At the DFT-PBEsol level, MnRh (space group Pm-3m) shows a unit cell volume of 26.92 Å³ and a number of formula units Z of 1.

According to DFT-r2SCAN, Cs2Na2SnSi11As8P4 (space group Pm) has a volume of the unit cell of 770.0 Å³ and a number of formula units Z of 1.

According to DFT-r2SCAN, ZrHfSi2Bi2 (space group P4mm) has a unit cell volume of 128.1 Å³ and a number of formula units Z of 1.

At the rVV10 level, C11H15CuCl2N2O2 (space group P1) (remark: doubtful: the cell isn't fully relaxed) shows a unit cell volume of 319.8 Å³ and a number of formula units Z of 1.

At the optB86b-vdW level, UNi2B2C (space group I4/mmm) shows a volume of the conventional unit cell (Z = 2) of 126.9 Å³.

According to MACE-MPA-0 (machine-learned potential), TaBAsO (space group P4/nmm) (remark: doubtful: it relaxed to a cell whose proportions differ from the given one's by over 8%) has a unit cell volume (8 atoms) of 106.1 Å³.

At the DFT-r2SCAN level, NiPd2Cu2Au (space group P4/mmm) shows a volume of the conventional unit cell (Z = 1) of 81.42 Å³.

At the MACE-MPA-0 (machine-learned potential) level, SrCaSn2O6 (space group Fm-3m) shows a unit-cell volume of 546.7 Å³ and a number of formula units Z of 4.

At the DFT-PBEsol level, MgCaO2 (space group Pmn21) shows a unit cell volume (Z = 2) of 108.2 Å³ and a volume per atom of 13.53 Å³.

According to DFT-r2SCAN, TiRu2PtAl2 (space group Cmmm) has a conventional cell volume of 167.0 Å³ and a number of atoms in the cell of 12.

At the HSE06+D3 level, YSAG (Y3Sc2Al3O12) shows a unit cell volume (160 atoms) of 1826 Å³.

At the revPBE level, Co4GeSi3 (space group R3) shows a cell volume V (hexagonal axes) of 275.2 Å³ and a number of formula units Z of 3.

At the r2SCAN+SOC level, Ba4Au4BiSb3 (space group P-43m) shows a cell volume V of 391.0 Å³, a number of atoms in the cell of 12 and a volume per atom of 32.58 Å³.

According to DFT-HSE06, NbS2 (space group I41/a) has a unit cell volume (96 atoms) of 1953 Å³ and a volume per atom of 20.35 Å³.

According to DFT-r2SCAN, LaRuSi2 (space group Cmcm) has a volume of the conventional unit cell of 310.6 Å³, a number of atoms in the cell of 16 and a volume per atom of 19.41 Å³.

At the SevenNet-0 (machine-learned potential) level, Li6PO5I (space group F-43m) shows a cell volume V of 626.2 Å³ and a number of formula units Z of 4.